DFT results

crystal & space group & case & functional & remark & result \\
\hline
Sr3Cu2O5 & #71 & at 300 K & DFT-r2SCAN & - & lattice thermal conductivity κ_L in the a direction 6.1 W/m·K; b-direction phonon thermal conductivity k_ph 9.2 W/m·K; lattice thermal conductivity κ_l in the c direction 6.7 W/m·K \\
Cs2Zn3O4 & #72 & at 300 K & DFT-r2SCAN & - & lattice thermal conductivity κ_L in the a direction 3.7 W/m·K; b-direction phonon thermal conductivity k_ph 2.7 W/m·K; lattice thermal conductivity κ_l in the c direction 1.2 W/m·K \\
NdYb3S6 & #11 & at 600 K & r²SCAN+rVV10 & metallic, and in good metals electrons carry most of the heat; the lattice part leaves out scattering by electrons, so may be too high & phonon thermal conductivity (κ_ph) 1.7 W/m·K; phonon thermal conductivity of the isotopically pure crystal 1.7 W/m·K; phonon thermal conductivity κ_ph in grains of size 100 nm 1.3 W/m·K; phononic thermal diffusivity 0.94 mm²/s; C_V/V 1.79 MJ/(m³ K); anharmonic phonon line width in % of frequency (heat-capacity-weighted average) 3.1 \\
MnRhTeO6 & #163 & at 600 K & r²SCAN+U & metallic, and in good metals electrons carry most of the heat; the lattice part leaves out scattering by electrons, so may be too high & lattice thermal conductivity κ_L in the a direction 5.9 W/m·K; b-direction phonon thermal conductivity k_ph 5.9 W/m·K; lattice thermal conductivity κ_l in the c direction 2.7 W/m·K \\
Zn3FeCr8S16 & #160 & at 600 K & DFT-r2SCAN & - & phonon thermal conductivity (κ_ph) 6.8 W/m·K; phonon thermal conductivity of the isotopically pure crystal 6.9 W/m·K; phonon thermal conductivity κ_ph in grains of size 100 nm 4.1 W/m·K; phononic thermal diffusivity 3.0 mm²/s; C_V/V 2.25 MJ/(m³ K); anharmonic phonon line width in % of frequency (heat-capacity-weighted average) 1.5 \\
wurtzite gallium(III) phosphide & - & at 600 K & DFT-r2SCAN & - & phonon thermal conductivity (κ_ph) 44 W/m·K; phonon thermal conductivity of the isotopically pure crystal 45 W/m·K; phonon thermal conductivity κ_ph in grains of size 100 nm 14 W/m·K; phononic thermal diffusivity 22 mm²/s; C_V/V 1.97 MJ/(m³ K); anharmonic phonon line width in % of frequency (heat-capacity-weighted average) 1.3 \\
CuMg(SO4)2 & #14 & at 300 K & DFT-r2SCAN & - & phonon thermal conductivity (κ_ph) 4.2 W/m·K; phonon thermal conductivity of the isotopically pure crystal 4.2 W/m·K; phonon thermal conductivity κ_ph in grains of size 100 nm 3.1 W/m·K; phononic thermal diffusivity 1.8 mm²/s; C_V/V 2.30 MJ/(m³ K); anharmonic phonon line width in % of frequency (heat-capacity-weighted average) 1.9 \\
alpha-sodium metaaluminate & - & at 300 K & DFT-r2SCAN & - & phonon thermal conductivity (κ_ph) 23 W/m·K; phonon thermal conductivity of the isotopically pure crystal 23 W/m·K; phonon thermal conductivity κ_ph in grains of size 100 nm 17 W/m·K; phononic thermal diffusivity 7.2 mm²/s; C_V/V 3.17 MJ/(m³ K); anharmonic phonon line width in % of frequency (heat-capacity-weighted average) 1.1 \\
BaY2S4 & #63 & at 600 K & r²SCAN+rVV10 & - & lattice thermal conductivity κ_L in the a direction 2.1 W/m·K; b-direction phonon thermal conductivity k_ph 1.4 W/m·K; lattice thermal conductivity κ_l in the c direction 1.4 W/m·K \\
Sr5Ag2O8 & I4/mmm & at 300 K & DFT-r2SCAN & - & phonon thermal conductivity (κ_ph) 4.5 W/m·K; phonon thermal conductivity of the isotopically pure crystal 4.5 W/m·K; phonon thermal conductivity κ_ph in grains of size 100 nm 3.3 W/m·K; phononic thermal diffusivity 1.9 mm²/s; C_V/V 2.36 MJ/(m³ K); anharmonic phonon line width in % of frequency (heat-capacity-weighted average) 2.8 \\
Fe2InSnO6 & #1 & at 300 K & r²SCAN+U & - & phonon thermal conductivity (κ_ph) 8.3 W/m·K; phonon thermal conductivity of the isotopically pure crystal 8.3 W/m·K; phonon thermal conductivity κ_ph in grains of size 100 nm 4.9 W/m·K; phononic thermal diffusivity 2.9 mm²/s; C_V/V 2.83 MJ/(m³ K); anharmonic phonon line width in % of frequency (heat-capacity-weighted average) 2.1 \\
MgZnS2 & #26 & at 600 K & DFT-r2SCAN & - & lattice thermal conductivity κ_L in the a direction 7.3 W/m·K; b-direction phonon thermal conductivity k_ph 5.5 W/m·K; lattice thermal conductivity κ_l in the c direction 6.2 W/m·K \\